- Sc2Si9B36C (Cm): r²SCAN band center ε_2p − E_VBM of occupied C states -3.60 eV